Simulation summary

| Crystal | Space group | System | Functional | Remark | Result |
|---|---|---|---|---|---|
| trigonal MgLa₆Ge₂S₁₄ | P3 | negative charge carriers (e⁻) | HSE06 + spin-orbit coupling | - | peak τ-scaled power factor σS²/τ at room temperature 7.1 ×10¹⁰ W/(m K² s); peak τ-scaled power factor σS²/τ at 600 K 14 ×10¹⁰ W/(m K² s); peak τ-scaled power factor σS²/τ at 900 K 18 ×10¹⁰ W/(m K² s) |
| orthorhombic MgCaSrAs₂ | Cmc2₁ | negative charge carriers (e⁻) | r2SCAN + spin-orbit coupling | - | maximum S²σ/τ at 600 K for abs(S) ≥ 100 μV/K 10 ×10¹⁰ W/(m K² s); maximum S²σ/τ at 900 K for abs(S) ≥ 100 μV/K 22 ×10¹⁰ W/(m K² s) |
| orthorhombic Ba₂OI₂ | Ibam | negative charge carriers (e⁻) | HSE06 + spin-orbit coupling | - | peak τ-scaled power factor σS²/τ at room temperature 3.2 ×10¹⁰ W/(m K² s); peak τ-scaled power factor σS²/τ at 600 K 8.7 ×10¹⁰ W/(m K² s); peak τ-scaled power factor σS²/τ at 900 K 16 ×10¹⁰ W/(m K² s) |
| trigonal AlSiSe₃ | P3̄1m | negative charge carriers (e⁻) | r2SCAN + spin-orbit coupling | - | peak τ-scaled power factor σS²/τ at room temperature 17 ×10¹⁰ W/(m K² s); peak τ-scaled power factor σS²/τ at 600 K 52 ×10¹⁰ W/(m K² s); peak τ-scaled power factor σS²/τ at 900 K 85 ×10¹⁰ W/(m K² s) |
| CaAsO3 | P-1 | electrons | r2SCAN + spin-orbit coupling | - | peak τ-scaled power factor σS²/τ at room temperature 9.1 ×10¹⁰ W/(m K² s); peak τ-scaled power factor σS²/τ at 600 K 17 ×10¹⁰ W/(m K² s); peak τ-scaled power factor σS²/τ at 900 K 22 ×10¹⁰ W/(m K² s) |
| orthorhombic InNaK₂As₂ | Ibam | negative charge carriers (e⁻) | r2SCAN + spin-orbit coupling | - | peak τ-scaled power factor σS²/τ at room temperature 8.8 ×10¹⁰ W/(m K² s); peak τ-scaled power factor σS²/τ at 600 K 30 ×10¹⁰ W/(m K² s); peak τ-scaled power factor σS²/τ at 900 K 49 ×10¹⁰ W/(m K² s) |
| TiFeRhAl | F-43m | holes | r2SCAN + spin-orbit coupling | The undoped crystal's own electrons and holes change the coefficient by 10 μV/K or more up to 10¹⁹ per cm³ at 600 K and up to 10²⁰ at 900 K, and the second set's often at heavier doping and lower temperature too. Those values hang on the gap, and on giving electrons and holes the same relaxation time. HSE06 gives these bands a gap of 1.28 eV | peak τ-scaled power factor σS²/τ at room temperature 9.9 ×10¹⁰ W/(m K² s); peak τ-scaled power factor σS²/τ at 600 K 24 ×10¹⁰ W/(m K² s); peak τ-scaled power factor σS²/τ at 900 K 40 ×10¹⁰ W/(m K² s) |
| orthorhombic Pd₃Si | Pnma | p-type conduction | r2SCAN + spin-orbit coupling | The undoped crystal's own electrons and holes change the coefficient by 10 μV/K or more up to 10²¹ per cm³ at 300 K, up to 10²¹ at 600 K and up to 10²¹ at 900 K, and the second set's often at heavier doping and lower temperature too. Those values, of which some even have their sign reversed, hang on the overlap, and on giving electrons and holes the same relaxation time | peak τ-scaled power factor σS²/τ at room temperature 0.39 ×10¹⁰ W/(m K² s); peak τ-scaled power factor σS²/τ at 600 K 1.9 ×10¹⁰ W/(m K² s); peak τ-scaled power factor σS²/τ at 900 K 3.5 ×10¹⁰ W/(m K² s) |
| tetragonal MgLu₂Ge₂ | P4/mbm | p-type conduction | r2SCAN + spin-orbit coupling | The undoped crystal's own electrons and holes change the coefficient by 10 μV/K or more up to 10²¹ per cm³ at 300 K, up to 10²¹ at 600 K and up to 10²¹ at 900 K, and the second set's often at heavier doping and lower temperature too. Those values hang on the overlap, and on giving electrons and holes the same relaxation time. r2SCAN can close a real gap. HSE06 gives these bands no gap | peak τ-scaled power factor σS²/τ at room temperature 0.14 ×10¹⁰ W/(m K² s); peak τ-scaled power factor σS²/τ at 600 K 0.41 ×10¹⁰ W/(m K² s); peak τ-scaled power factor σS²/τ at 900 K 0.79 ×10¹⁰ W/(m K² s) |
| orthorhombic Ag₂GeSiTe₄ | Fmm2 | p-type conduction | HSE06 + spin-orbit coupling | - | maximum S²σ/τ at room temperature for abs(S) ≥ 100 μV/K 4.4 ×10¹⁰ W/(m K² s); maximum S²σ/τ at 600 K for abs(S) ≥ 100 μV/K 32 ×10¹⁰ W/(m K² s) |
| tetragonal CuCaTeF | P4/nmm | p-type conduction | HSE06 + spin-orbit coupling | - | peak τ-scaled power factor σS²/τ at room temperature 13 ×10¹⁰ W/(m K² s); peak τ-scaled power factor σS²/τ at 600 K 35 ×10¹⁰ W/(m K² s); peak τ-scaled power factor σS²/τ at 900 K 57 ×10¹⁰ W/(m K² s) |
| orthorhombic ZrSrO₃ | Imma | negative charge carriers (e⁻) | r2SCAN + spin-orbit coupling | - | maximum S²σ/τ at room temperature for abs(S) ≥ 100 μV/K 5.3 ×10¹⁰ W/(m K² s); maximum S²σ/τ at 600 K for abs(S) ≥ 100 μV/K 33 ×10¹⁰ W/(m K² s) |